{"compound": "cotunnite (PbCl2)", "space_group": "Pnma, orthorhombic", "method": "PET-OMAD-S (machine-learned potential)", "frequency of the lowest Γ-point optical mode (negative values denote imaginary frequencies) [1/cm]": 23.17, "mean linear expansion coefficient α at 300 K [ppm/K]": 24.25, "average Grüneisen parameter at 300 K": 1.171, "heat capacity at constant pressure (300 K) [J/(mol K)]": 74.55, "S(298.15 K) [J/(mol K)]": 136.11, "lab value": "linear thermal expansion coefficient = 31 10⁻⁶/K (293 to 393 K), heat capacity = 75.6 J/(mol K) (273 K), standard entropy = 136 J/(mol K) (298.15 K)"}
{"compound": "In5Mg3Ba2", "space_group": "Ibam, orthorhombic", "method": "r2SCAN", "energy above hull (E_hull) [meV/atom]": 35, "cohesive energy of the solid [eV per atom]": 2.55, "DOS(E_F) [per eV per atom]": 0.37, "unenhanced Sommerfeld coefficient γ [mJ/(mol K²)]": 8.7, "ρ_calc [g/cm^3]": 5.16}
{"compound": "Pd4Sr3Ge4", "space_group": "I-43m, cubic", "method": "r2SCAN", "energy above hull (E_hull) [meV/atom]": 80, "cohesive energy of the solid [eV per atom]": 4.09, "DOS(E_F) [per eV per atom]": 0.57, "unenhanced Sommerfeld coefficient γ [mJ/(mol K²)]": 14.7, "ρ_calc [g/cm^3]": 6.72}
{"compound": "ordered Ta5Te0.5Se1.5", "space_group": "P4mm, tetragonal", "method": "r2SCAN+rVV10", "energy above hull (E_hull) [meV/atom]": 10, "cohesive energy of the solid [eV per atom]": 7.11, "DOS(E_F) [per eV per atom]": 0.61, "unenhanced Sommerfeld coefficient γ [mJ/(mol K²)]": 10.01, "ρ_calc [g/cm^3]": 13.34, "ΔH_f (incl. SOC) [eV per atom]": -0.402}
{"compound": "AlAuPd14", "space_group": "Amm2, orthorhombic", "method": "r2SCAN", "energy above hull (E_hull) [meV/atom]": 37, "cohesive energy of the solid [eV per atom]": 4.18, "DOS(E_F) [per eV per atom]": 1.15, "unenhanced Sommerfeld coefficient γ [mJ/(mol K²)]": 43.5, "ρ_calc [g/cm^3]": 11.85, "ΔH_f (incl. SOC) [eV per atom]": -0.153}
{"compound": "ordered Sn0.5Si0.5SSe", "space_group": "C2, monoclinic", "method": "PET-OMAD-S (machine-learned potential)", "frequency of the lowest Γ-point optical mode (negative values denote imaginary frequencies) [1/cm]": 48.11, "mean linear expansion coefficient α at 300 K [ppm/K]": 10.52, "average Grüneisen parameter at 300 K": 0.338, "heat capacity at constant pressure (300 K) [J/(mol K)]": 67.26, "S(298.15 K) [J/(mol K)]": 103.29}
{"compound": "MgSb4O9", "space_group": "P2/c", "method": "r2SCAN, quasi-harmonic to first order, at constant pressure, with the electrons' part, if any", "C_p(300 K) from r2SCAN [J/(mol K)]": 267}
{"compound": "PdCsTe", "space_group": "C2/m, monoclinic", "method": "r2SCAN+rVV10", "S_vib at 50 K [J/(mol K)]": 38.7, "S_vib at 100 K [J/(mol K)]": 77.4, "S_vib at 200 K [J/(mol K)]": 124.5, "S_vib at 298 K [J/(mol K)]": 153.3, "S_vib at 600 K [J/(mol K)]": 205.2, "S_vib at 1000 K [J/(mol K)]": 243.3}